Calculated properties

Y3MnFe8 (space group R3m, #160); DFT (r2SCAN); net magnetic moment μ: 1.73 Bohr magnetons per atom
AgMg2GaSe4 (space group I-42m, #121), at 300 K; r2SCAN+rVV10; lattice contribution to the thermal conductivity parallel to a: 2.5 W/(m·K); lattice thermal conductivity along the b axis: 2.5 W/(m·K); κ_lat (c axis): 2.3 W/(m·K)
C39H31NO4S (space group P1, #1); hybrid DFT (HSE06); theoretical minimum direct band gap: 3.27 eV; theoretical band gap including spin-orbit coupling: 3.27 eV
In2GaBP3Sb (space group Amm2); AM05; formation energy per atom: -0.04 eV atom⁻¹
SrPdCuSn2 (space group I-4m2); DFT (r2SCAN); real part of the dielectric function at 633 nm: -2.4; optical dielectric constant (imaginary part, 633 nm): 7.4
Fe6GeSi (space group P4/mmm, #123); DFT (r2SCAN); orbital-resolved DOS at EF for Fe 3d (eV⁻¹ per Fe atom): 0.79; orbital-resolved DOS at EF for Ge 4s (eV⁻¹ per Ge atom): 0.040; orbital-resolved DOS at EF for Ge 4p (eV⁻¹ per Ge atom): 0.22; orbital-resolved DOS at EF for Si 3p (eV⁻¹ per Si atom): 0.23
BaBi2Ga2O7 (space group R32); hybrid DFT (HSE06); theoretical energy gap: 4.52 eV
Li6Ho(BO3)3 (space group P21/c, #14), hole self-trapping; DFT (r2SCAN); energy gain of the trapped state over the delocalized state: 0.93 eV; energy level above the valence band maximum: 2.67 eV; lattice deformation energy: 1.74 eV
CsRbHfCl6 (space group P-31c); r2SCAN+rVV10; theoretical minimum direct band gap: 4.72 eV; theoretical band gap including spin-orbit coupling: 4.63 eV
Ca2Ag3GaSn4 (space group P-4m2, #115); DFT (r2SCAN); CIELAB lightness L*: 80; a* (CIELAB colour): -1; colour coordinate b*: 1; chroma C*: 2
Pd3Be (space group Cmcm, #63); DFT (r2SCAN); theoretical energy gap: 0.00 eV
GeTe2 (space group Fdd2); B3LYP; theoretical Eg (direct): 1.775 eV
LiBa2ReN4 (space group P21/m, #11), La incorporated on the Ba sublattice, site 2e at 0.76 0.25 0.95, in the growth that favours it most; r2SCAN with HSE06 band edges (remark: further charges may be stable); defect formation energy at the valence band maximum (q = +1): -2.41 eV
PoTe(0001) surface (space group P-3m1, #164); r2SCAN+rVV10; surface energy σ: 0.18 J/m^2
Ca2SnSe3 (space group P-3m1), (10-11) surface, ending in half a plane of Sn over Se, from the bulk band edges; hybrid DFT (HSE06); VBM depth below vacuum: 4.29 eV
ErAl3(BO3)4 (space group R32, #155); PBEsol, with the gap widened to HSE06's (remark: 4f levels left out); optical dielectric constant ε∞ with the gap opened to match HSE06: 3.0; static dielectric constant ε0 with a scissor correction to the HSE06 gap: 10.4
Sr2PO3N (space group Pnma), S on N's site, in the growth that favours it most; r2SCAN with HSE06 band edges; ΔHf (EF = E_VBM + Eg/2): 2.66 eV
Zr3Ta6PbSnC7 (space group P3m1, #156); DFT (r2SCAN); modulus of rigidity: 132 GPa; elastic modulus: 329 GPa
Ti4CuAg (space group P4/mmm, #123), on the lattice of Ti4AuAg; HISS; density of states within about 0.2 eV of the Fermi energy: 0.354 states/eV per atom
Zr2PTe (space group R3m, #160); DFT (r2SCAN); orbital-resolved DOS at EF for Zr 4d (eV⁻¹ per Zr atom): 0.87; orbital-resolved DOS at EF for P 3p (eV⁻¹ per P atom): 0.072; orbital-resolved DOS at EF for Te 5s (eV⁻¹ per Te atom): 0.021; orbital-resolved DOS at EF for Te 5p (eV⁻¹ per Te atom): 0.12
Ta2NbAsN2 (space group Amm2); hybrid DFT (HSE06); K0: 281 GPa
Sc5Si1.5Ga1.5 (space group P63/mcm), random alloy; DFT (r2SCAN); mixing energy per atom (ΔE_mix): -5.9 meV per atom; interaction parameter of mixing Ω_mix: -0.063 eV per shared site; theoretical density: 3.80 g cm⁻³; deviation from Vegard's law, (V − V_Vegard)/V_Vegard: -0.1 %
In4TeS3 (space group C2/m, #12), Cm order with 0% unlike pairs; DFT-PBEsol; energy relative to the ordered Pm structure: 4.100 meV per atom
Au4In2SnSb (space group Fmmm, #69); DFT (r2SCAN); unscreened intraband plasma energy: 8.20 eV; smallest principal value of unscreened ħω_p: 7.99 eV; energy of the lowest plasmon mode: 9.94 eV; localized surface plasmon resonance quality factor −ε1/ε2 at 633 nm: 1.0; absorptance averaged over the solar spectrum in the opaque limit: 16 %; visible light transmission (VLT) through a 10 nm film: 15 %